At the GGA-PBE level, AgBi₂Se₃Cl in P2₁/m, No. 11 shows a theoretical lowest direct bandgap of 1.03 eV. At the r²SCAN level, LiCuSbO₄ in P2/m, No. 10 shows a formation energy from the elements of -1.47 eV atom⁻¹. At the DFT-LDA level, LiSrSb in Pnma, No. 62 shows a formation energy from the elements of -1.03 eV atom⁻¹. At the r²SCAN level, LaSi₂Ge₂ in P3̄m1, No. 164 shows a (ρλ)_ab of 11.23 10⁻¹⁶ Ω m², a (ρλ)_c of 14.52 10⁻¹⁶ Ω m², a Poisson's ratio (Voigt–Reuss–Hill average) of 0.320, a speed of sound (longitudinal, polycrystalline) of 4.631 km s⁻¹, a transverse sound velocity v_t of the polycrystalline aggregate of 2.383 km s⁻¹ and a Debye temperature Θ_D from the average sound velocity of 284.8 K. At the r²SCAN level, TiTa₂ in P3̄m1, No. 164 shows a total magnetic moment per atom of 0.00 μ_B/atom. At the PET-OMAD-S (machine-learned potential) level, ScAlN₂ in C2/m, No. 12 (remark: doubtful: the cell and its end members may not have kept one structure) shows a mixing enthalpy with respect to P63mc AlN and P63mc ScN of 114.8 meV per atom. According to rVV10, GaGe₂SbTe₅ in P3m1, No. 156 ((0001) biaxial strain, ε = +1.5%) (remark: doubtful) has a D(E) averaged from about 0.2 eV below to about 0.2 eV above E_F of 0.286 states/eV per atom. At the r²SCAN level, CaCd₂ in Fd3̄m, No. 227 shows a total solar absorptance of a smooth, flat surface of 23 %, a LSPR quality factor −ε′/ε″ (λ = 250 nm) of 0.80, a reflectivity R(λ = 250 nm) of 53 %, a daylight transmittance at a film thickness of 10 nm of 38 % and a reflectance difference between polarizations at 250 nm of 0 points.